Computed values

fcc Ca (Fm-3m), +2% biaxial strain in the (111) plane by PBEsol => density of electronic states g(E) within roughly 0.2 eV on either side of the Fermi level 1.296 states/eV per atom, Fermi velocity averaged over the Fermi surface 3.781 10⁵ m/s, c-axis Drude plasma frequency 3.669 eV, directionally averaged resistivity–mean free path product 13.89 10⁻¹⁶ Ω m², basal-plane ρλ 13.12 10⁻¹⁶ Ω m², bulk resistivity × MFP, c direction 15.73 10⁻¹⁶ Ω m²
NaCl-type YS, [110] axis strained by +2%, remaining dimensions unchanged by PBE => density of electronic states g(E) within roughly 0.2 eV on either side of the Fermi level 0.472 states/eV per atom, Fermi velocity averaged over the Fermi surface 8.375 10⁵ m/s, ħω_p (directional average) 6.616 eV, directionally averaged resistivity–mean free path product 10.22 10⁻¹⁶ Ω m², energy difference ΔE with respect to the unstrained lattice 3.472 meV atom⁻¹, applied uniaxial stress (σ > 0 for tension) 2.744 GPa
WC-type MoP, [0001] axis strained by +1.6%, remaining dimensions unchanged by PBEsol => density of electronic states g(E) within roughly 0.2 eV on either side of the Fermi level 0.384 states/eV per atom, Fermi velocity averaged over the Fermi surface 6.296 10⁵ m/s, ħω_p (directional average) 5.522 eV, ab-plane unscreened plasma frequency 5.190 eV, c-axis Drude plasma frequency 6.131 eV, directionally averaged resistivity–mean free path product 11.11 10⁻¹⁶ Ω m²
Ga2Li3 (#166) by SCAN => density of electronic states g(E) within roughly 0.2 eV on either side of the Fermi level 0.175 states/eV per atom